Calculated properties

## MgTi2MnIr2Al2 (space group P-4m2)
r²SCAN results
shear modulus G: 73.7 GPa
Young's modulus of elasticity: 192 GPa
ν: 0.30
ρ: 8.63 g/cm3
bulk modulus under hydrostatic loading: 163 GPa
Ranganathan–Ostoja-Starzewski anisotropy index: 2.4

## MoTeSe (space group No. 160)
r2SCAN+rVV10 results
Mo c-axis RMS displacement at 298 K: 0.070 Å
u_rms of Mo perpendicular to c at 298 K: 0.072 Å
Te c-axis RMS displacement at 298 K: 0.076 Å
u_rms of Te perpendicular to c at 298 K: 0.078 Å
Se c-axis RMS displacement at 298 K: 0.075 Å
u_rms of Se perpendicular to c at 298 K: 0.080 Å

## Ni3Pd13Te2 (space group No. 12), double counting: fixed, bands: r2scan, kelvin: 600
r2SCAN+DMFT at 600 K with a fixed double counting results
magnetic-ion share of the DMFT DOS at the gap edge where that share is smaller (0 if gapless or if a wide band sets the gap): 0.00 %

## YCoO3 (space group Pnma), interstitial Co, in equilibrium with the phases into which the crystal would decompose
r2SCAN with HSE06 band edges results
remark: further charges may be stable
formation energy with the Fermi level at midgap: 4.22 eV

## Mg2Zn2S3Se (space group Cmm2)
HSE06 results
enthalpy of formation: -1.2 eV per atom

## TiNb2Zn (space group No. 99)
r²SCAN results
real part of the dielectric constant at a wavelength of 633 nm: -3.2
imaginary dielectric function ε_2(633 nm): 25

## Rh2AuBi2 (space group P4/mbm)
r²SCAN results
zz component of the Rh electric-field-gradient tensor in its principal axis system: -1.81 ×10²¹ V/m²
zz component of the Bi electric-field-gradient tensor in its principal axis system: 31.0 ×10²¹ V/m²
EFG asymmetry (Bi): 0.53
magnitude of the Bi quadrupole coupling constant: 316 MHz
frequency of the uppermost Bi NQR line: 51.5 MHz

## CaYAuTe3 (space group No. 62)
r2SCAN+rVV10 results
zz component of the Ca electric-field-gradient tensor in its principal axis system: -1.14 ×10²¹ V/m²
EFG asymmetry (Ca): 0.84
magnitude of the Ca quadrupole coupling constant: 1.12 MHz
frequency of the uppermost Ca NQR line: 0.222 MHz
zz component of the Y electric-field-gradient tensor in its principal axis system: -1.70 ×10²¹ V/m²
EFG asymmetry (Y): 0.46

## η-Ti3N2, under 15 GPa
PBEsol results
lowest optical phonon frequency at Γ (imaginary shown as negative): 142.1 cm^-1

## ScTi2Co3 (space group No. 123)
r2SCAN+DMFT at 600 K with a fixed double counting results
magnetic-ion share of the DMFT DOS at the gap edge where that share is smaller (0 if gapless or if a wide band sets the gap): 0.00 %

## ScAl(BO3)2 (space group No. 148), (01-12)-oriented surface, outermost layer BO, subsurface 2 O
r²SCAN results
surface energy γ: 1.3 J/m^2

## K3InU3S8 (space group No. 166)
r2SCAN+rVV10 results
enthalpy of formation: -1.6 eV per atom